{"compound": "V2GaC(0001) (P63/mmc)/Ba2ZrO4(001) (I4/mmm) junction", "method": "r²SCAN+rVV10", "remark": "this method failed a lab check: work of separation", "ideal work of separation [J/m²]": 1.04}
{"compound": "VWCN", "space_group": "Pm", "method": "DFT-PBEsol", "wavenumber of the lowest-lying optical phonon at the Brillouin zone centre (negative if imaginary) [cm^-1]": 192.6}
{"compound": "ZrSi2", "space_group": "P6422", "measured": "ZrSi2 (orthorhombic, Cmcm): formation enthalpy -151.1 kJ/mol", "method": "DFT-PBEsol", "ΔE_f [eV/atom]": -0.64}
{"compound": "CaCuO2", "space_group": "P4/mmm", "system": "+1% biaxial strain in the (100) plane", "method": "PET-OMAD-S (machine-learned potential)", "wavenumber of the lowest-lying optical phonon at the Brillouin zone centre (negative if imaginary) [cm^-1]": 116.2}
{"compound": "MgMnTe2", "space_group": "No. 115", "method": "DFT-HSE06", "theoretical lowest direct bandgap [eV]": 3.23}
{"compound": "K2UI8", "space_group": "No. 12", "method": "r²SCAN+rVV10", "Bader partial charge averaged over K sites [e]": 0.85, "Bader partial charge averaged over U sites [e]": 2.01, "Bader partial charge averaged over I sites [e]": -0.46}
{"compound": "LaGa2Al2", "space_group": "No. 139", "method": "DFT-r2SCAN", "intensity reflection coefficient at 450 nm [%]": 56, "intensity reflection coefficient at 550 nm [%]": 57, "intensity reflection coefficient at 633 nm [%]": 61, "intensity reflection coefficient at 650 nm [%]": 62}
{"compound": "LuPbH", "space_group": "No. 187", "method": "DFT-r2SCAN", "Bader partial charge averaged over Lu sites [e]": 1.62, "Bader partial charge averaged over Pb sites [e]": -0.88, "Bader partial charge averaged over H sites [e]": -0.74}
{"compound": "MnAgAuAl", "space_group": "No. 216", "method": "DFT-r2SCAN", "interband contribution to ε_2 at 0.5 eV": 26, "interband contribution to ε_2 at 0.75 eV": 13, "interband contribution to ε_2 at 1 eV": 11, "interband contribution to ε_2 at 1.25 eV": 16, "interband contribution to ε_2 at 1.5 eV": 20, "interband contribution to ε_2 at 2 eV": 5.8}
{"compound": "RbNa2SbCl6", "space_group": "No. 146", "method": "DFT-HSE06", "theoretical bandgap [eV]": 4.49}
{"compound": "Cu2As4S3Cl2", "space_group": "No. 11", "method": "r²SCAN and r²SCAN+rVV10", "static ε_r": 8.9}
{"compound": "Sc2Pt2Bi", "space_group": "P4/mbm", "method": "DFT-r2SCAN", "real dielectric function ε_1(633 nm)": -6.5, "imaginary permittivity ε″ at 633 nm": 20}